First-principles data

1. rhombohedral Pt9Ag17Cd (R3m, No. 160), nonmagnetic calculation: r2SCAN meta-GGA calculated density 13.89 g cm⁻³, atomization energy per atom 3.81 eV per atom, DOS at EF 0.365 per eV per atom